Calculations on Eu₂GeS₄ (P2₁) with r2SCAN shifted to the HSE06 gap yield a computed absorption onset relative to the band gap of 0.03 eV, a lowest photon energy with direct absorption coefficient α_dir ≥ 10 μm⁻¹ of 2.35 eV, a direct optical absorption coefficient α at λ = 589 nm of 2.4 per μm and a η_max of an ideal 0.5 μm thick solar cell (direct transitions only) of 21.2 %.

With r2SCAN+U shifted to the HSE06 gap, we obtain for TaV2MoO6 (R3) a computed absorption onset relative to the band gap of 0.03 eV, a lowest photon energy with direct absorption coefficient α_dir ≥ 10 μm⁻¹ of 2.46 eV, a direct optical absorption coefficient α at λ = 589 nm of 0.00 per μm and a η_max of an ideal 0.5 μm thick solar cell (direct transitions only) of 17.7 %.

Calculations on BaLaNiS₃ (Cmcm) with r2SCAN+rVV10 shifted to the HSE06 gap yield a computed absorption onset relative to the band gap of 0.24 eV, a lowest photon energy with direct absorption coefficient α_dir ≥ 10 μm⁻¹ of 1.95 eV, a direct optical absorption coefficient α at λ = 589 nm of 13 per μm and a η_max of an ideal 0.5 μm thick solar cell (direct transitions only) of 22.7 %.

Calculations on Zn₂SnSiN₄ (Pmn2₁) with r2SCAN shifted to the HSE06 gap yield a computed absorption onset relative to the band gap of 0.16 eV, a lowest photon energy with direct absorption coefficient α_dir ≥ 10 μm⁻¹ of 4.10 eV, a direct optical absorption coefficient α at λ = 589 nm of 0.00 per μm and a η_max of an ideal 0.5 μm thick solar cell (direct transitions only) of 8.0 %.

With r2SCAN shifted to the HSE06 gap, we obtain for La₃NiFeS₇ (P6₃) a computed absorption onset relative to the band gap of 0.01 eV, a lowest photon energy with direct absorption coefficient α_dir ≥ 10 μm⁻¹ of 2.74 eV, a direct optical absorption coefficient α at λ = 589 nm of 0.00 per μm and a η_max of an ideal 0.5 μm thick solar cell (direct transitions only) of 12.7 %.

With r2SCAN+U+rVV10 shifted to the HSE06 gap, we obtain for Li₂TlMnBr₆ (R-3) a computed absorption onset relative to the band gap of 0.18 eV, a lowest photon energy with direct absorption coefficient α_dir ≥ 10 μm⁻¹ of 1.68 eV, a direct optical absorption coefficient α at λ = 589 nm of 7.7 per μm and a η_max of an ideal 0.5 μm thick solar cell (direct transitions only) of 26.3 %.

Calculations on LiHgNpCl6 (P312) with r2SCAN+rVV10 shifted to the HSE06 gap yield a computed absorption onset relative to the band gap of 0.12 eV, a lowest photon energy with direct absorption coefficient α_dir ≥ 10 μm⁻¹ of 2.09 eV, a direct optical absorption coefficient α at λ = 589 nm of 11 per μm and a η_max of an ideal 0.5 μm thick solar cell (direct transitions only) of 20.9 %.

Calculations on La₂Se₃ (P-3m1) with r2SCAN+rVV10 shifted to the HSE06 gap yield a computed absorption onset relative to the band gap of 0.10 eV, a lowest photon energy with direct absorption coefficient α_dir ≥ 10 μm⁻¹ of 2.99 eV, a direct optical absorption coefficient α at λ = 589 nm of 0.00 per μm and a η_max of an ideal 0.5 μm thick solar cell (direct transitions only) of 9.9 %.

Calculations on Na₂TlGdO₄ (Fmmm) with r2SCAN shifted to the HSE06 gap yield a computed absorption onset relative to the band gap of 0.13 eV, a lowest photon energy with direct absorption coefficient α_dir ≥ 10 μm⁻¹ of 3.75 eV, a direct optical absorption coefficient α at λ = 589 nm of 0.00 per μm and a η_max of an ideal 0.5 μm thick solar cell (direct transitions only) of 14.1 %.

With r2SCAN+U shifted to the HSE06 gap, we obtain for Mn7SiO12 (I41/acd) a computed absorption onset relative to the band gap of 0.05 eV, a lowest photon energy with direct absorption coefficient α_dir ≥ 10 μm⁻¹ of 1.74 eV, a direct optical absorption coefficient α at λ = 589 nm of 4.5 per μm and a η_max of an ideal 0.5 μm thick solar cell (direct transitions only) of 28.9 %.

Calculations on CrVO₅ (Pnma) with r2SCAN+U shifted to the HSE06 gap yield a computed absorption onset relative to the band gap of 0.05 eV, a lowest photon energy with direct absorption coefficient α_dir ≥ 10 μm⁻¹ of 2.57 eV, a direct optical absorption coefficient α at λ = 589 nm of 0.00 per μm and a η_max of an ideal 0.5 μm thick solar cell (direct transitions only) of 14.7 %.

Calculations on CrGa₃ (P4₂/mnm) with r2SCAN shifted to the HSE06 gap yield a computed absorption onset relative to the band gap of 0.51 eV, a lowest photon energy with direct absorption coefficient α_dir ≥ 10 μm⁻¹ of 1.25 eV, a direct optical absorption coefficient α at λ = 589 nm of 50 per μm and a η_max of an ideal 0.5 μm thick solar cell (direct transitions only) of 12.1 %.